Simulation summary

PBE predicts that Ga3NAs2 (space group P3m1) has a cell volume of 117.8 Å³ and a number of atoms in the cell of 6.

HSE06 gives La2C2As4ClF (space group Pm) a unit cell volume of 253.7 Å³ and a number of atoms in the cell of 10.

LDA gives In2B4As3Bi3 (space group P3m1) a cell volume (12 atoms) of 256.1 Å³.

r2SCAN gives indium bismuthide (space group F-43m) a cell volume (Z = 4) of 308.7 Å³.

PBEsol predicts that ordered ZnS0.5Se0.5 (space group R3m) has a cell volume V (hexagonal axes) of 249.1 Å³, a number of atoms in the cell of 12 and a volume per atom of 20.76 Å³.

PET-OMAD-S (machine-learned potential) gives ordered CdSe0.5Te0.5 (space group R-3m) a unit cell volume (hexagonal axes) of 295.3 Å³ and a number of atoms in the cell of 12.

vdW-DF-cx predicts that SnGeO2 (space group Cmc21) has a unit-cell volume of 255.5 Å³ and a number of formula units Z of 4.

SevenNet-0 (machine-learned potential) predicts that BaCuO3 (space group P63/mmc) has a unit cell volume (Z = 2) of 141.0 Å³ and a volume per atom of 14.10 Å³.

MACE-MPA-0+D3(BJ) (machine-learned potential) gives calcium magnesium silicide (space group F-43m) a conventional cell volume (12 atoms) of 283.1 Å³.

PET-OMAD-S (machine-learned potential) gives Hf2S (space group P63/mmc) a unit cell volume of 113.3 Å³ and a number of formula units Z of 2.

MACE-MPA-0 (machine-learned potential) gives WRh8 (space group I4/mmm) a volume of the unit cell (Z = 2) of 259.1 Å³.

RPBE predicts that VSe (space group Cmcm) has a conventional cell volume (8 atoms) of 153.5 Å³ and a volume per atom of 19.19 Å³.

PBEsol predicts that AuSbTe2 (space group R3m) has a conventional cell volume (hexagonal axes, 12 atoms) of 316.7 Å³.

PBEsol predicts that BaZn2AlSn (space group Fmm2) has a unit cell volume of 465.6 Å³ and a number of formula units Z of 4.

MACE-MPA-0 (machine-learned potential) gives Cs3Au2I (space group Immm) a conventional cell volume of 634.7 Å³ and a number of atoms in the cell of 12.

PBE gives KYTe2 (space group R-3m) a unit cell volume (hexagonal axes, Z = 3) of 433.1 Å³.